DFT results

Compound; Space group; Theory; Result
CdNi2Sr; Pmma, orthorhombic; r2SCAN; unit cell volume (8 atoms) 157.2 Å³
Zn6Te5S; Cm, monoclinic; PET-MAD-S 1.6+D3(BJ) (machine-learned potential); unit cell volume (Z = 2) 632.0 Å³
IrBa3; Cmcm, orthorhombic; rev-vdW-DF2; unit cell volume (Z = 4) 647.8 Å³
chromium(II) orthosilicate (Cr2SiO4); I-42m, tetragonal; r2SCAN+U; unit cell volume (Z = 2) 165.8 Å³
chalcopyrite cadmium germanium arsenide; -; LDA; "unit cell volume 391.9 Å³; number of formula units Z 4"
Hf3InN; Pm-3m; PBEsol; unit cell volume (5 atoms) 86.09 Å³
MgAg2SnS4; P-42m; LDA; unit cell volume (Z = 1) 182.9 Å³
3R beta-diindium triselenide; -; PBE+D3(BJ); "unit cell volume (hexagonal axes, 15 atoms) 373.9 Å³; volume per atom 24.93 Å³"